Q: What does GGA-PBEsol give for Cd2HgMgS4 [Pmm2]?
A: The unit cell volume is 194.3 Å³ and the number of atoms in the cell is 8.

Q: What does GGA-PBEsol give for Y2ZrScP2 [Immm]?
A: The unit cell volume (12 atoms) is 240.8 Å³.

Q: What does r²SCAN give for monoclinic Ca2MgRuO6 [P2_1/c]?
A: The unit cell volume is 226.8 Å³, the number of atoms in the cell is 20 and the volume per atom is 11.34 Å³.

Task: estimate the LDA result for tetragonal MgCu2GeTe4 [I-42m].
Answer: unit cell volume 434.5 Å³, number of formula units Z 2 and volume per atom 27.16 Å³

Q: What does r²SCAN give for cubic TiMn3Co4 [Im-3m]?
A: The unit cell volume is 191.7 Å³ and the number of formula units Z is 2.

Q: What does r2SCAN+U+rVV10 give for monoclinic HgCrCl2 [C2/m]?
A: The unit cell volume (Z = 4) is 404.2 Å³ and the volume per atom is 25.26 Å³.

Q: What does r2SCAN+rVV10 give for orthorhombic TaCrMn [Imma]?
A: The unit cell volume is 162.0 Å³ and the number of atoms in the cell is 12.

Q: What does HSE give for ThPN [Cmcm]?
A: The unit cell volume is 221.4 Å³ and the number of atoms in the cell is 12.

Task: estimate the AM05 result for tetragonal Ba2Cu3O4Cl2 [I4/mmm].
Answer: unit cell volume (22 atoms) 427.9 Å³

Q: What does r²SCAN give for hexagonal MgTi2C [P6_3/mmc]?
A: The unit cell volume (Z = 2) is 123.8 Å³.

Q: What does GGA-PBEsol give for SrNiZnSi [R3m]?
A: The unit cell volume (hexagonal axes, Z = 3) is 233.5 Å³.

Task: estimate the LDA result for tetragonal RhCu2Al [P4/mmm].
Answer: unit cell volume (Z = 1) 48.43 Å³

Q: What does r²SCAN give for La3Pd4Al2 [C2/m]?
A: The unit cell volume (18 atoms) is 404.6 Å³.

Task: estimate the GGA-PBEsol result for orthorhombic Ta5Mo3N8 [Amm2].
Answer: unit cell volume (Z = 2) 327.0 Å³ and volume per atom 10.22 Å³

Q: What does r²SCAN give for orthorhombic Na2Ga2GeS6 [Fdd2]?
A: The unit cell volume (Z = 8) is 2089 Å³ and the volume per atom is 23.74 Å³.

Q: What does r2SCAN+rVV10 give for K2LiCdCl5 [Cmc21]?
A: The unit cell volume is 897.8 Å³ and the number of formula units Z is 4.